DFT results

DFT (PBE) predicts that Sn<sub>2</sub>GeSi (R3m) has a unit cell volume (hexagonal axes) of 351.5 Å³ and a number of formula units Z of 3.
r2SCAN meta-GGA predicts that Ce3ZnN (P4/mmm) has a cell volume V (Z = 1) of 105.9 Å³.
PET-OMAD-S (machine-learned potential) predicts that ordered Sc<sub>0.5</sub>In<sub>0.25</sub>Ga<sub>0.25</sub>N (Fmmm) has a conventional cell volume of 713.4 Å³, a number of atoms in the cell of 64 and a volume per atom of 11.15 Å³.
DFT (PBEsol) gives AuCl<sub>3</sub> (P2<sub>1</sub>/c) a unit cell volume (Z = 4) of 441.8 Å³ and a volume per atom of 27.61 Å³.
DFT (PBEsol) gives MgCdZn<sub>3</sub>Te<sub>5</sub> (Imm2) a unit-cell volume of 602.9 Å³, a number of formula units Z of 2 and a volume per atom of 30.15 Å³.
DFT (PBEsol) gives BaMn3As3 (P63/m) a unit-cell volume of 264.6 Å³ and a number of formula units Z of 2.
PET-OMat-S (machine-learned potential) predicts that NbP (P6<sub>3</sub>/mmc) has a volume of the unit cell of 78.46 Å³ and a number of atoms in the cell of 4.
HSE06 hybrid DFT gives NaReO3 (P21/m) a cell volume (20 atoms) of 221.4 Å³.
DFT (PBEsol) predicts that ReMoAu<sub>10</sub> (Imm2) has a cell volume V of 398.8 Å³, a number of formula units Z of 2 and a volume per atom of 16.62 Å³.
r²SCAN+rVV10 gives Na3CaEu2BiSb2 (Amm2) a unit cell volume of 539.3 Å³ and a number of formula units Z of 2.
r2SCAN meta-GGA predicts that YTi2Co (P21/m) has a volume of the unit cell (8 atoms) of 149.1 Å³.
SevenNet-l3i5 (machine-learned potential) gives Li<sub>2</sub>CuO<sub>2</sub> (Immm) a volume of the unit cell of 101.4 Å³ and a number of formula units Z of 2.
vdW-DF gives PbZrO<sub>3</sub> (Amm2) a conventional cell volume of 154.6 Å³ and a number of atoms in the cell of 10.
r2SCAN meta-GGA predicts that Sr3ZrTi2O9 (P4/mmm) has a conventional cell volume (Z = 1) of 192.1 Å³.
r2SCAN meta-GGA predicts that Hf2GaAs3 (P-4m2) has a unit cell volume of 111.0 Å³, a number of formula units Z of 1 and a volume per atom of 18.49 Å³.
r2SCAN meta-GGA predicts that Mg<sub>2</sub>SnZn<sub>2</sub>O<sub>5</sub> (R3m) has a unit cell volume (hexagonal axes) of 384.4 Å³ and a number of atoms in the cell of 30.